Calculated properties

formula, symmetry, functional, result
intermetallic Mg2Y3, P4/mmm, r2SCAN, volume of the unit cell 289.5 Å³; number of formula units Z 2
HfZrS4, C2/m, PBE+D3(BJ), volume of the unit cell (12 atoms) 259.9 Å³; volume per atom 21.66 Å³
La2Cu2GeAl, P-6m2, SG4, volume of the unit cell (Z = 1) 131.7 Å³; volume per atom 21.95 Å³
rock salt germanium carbide, -, SevenNet-0 (machine-learned potential), volume of the unit cell 83.46 Å³; number of formula units Z 4; volume per atom 10.43 Å³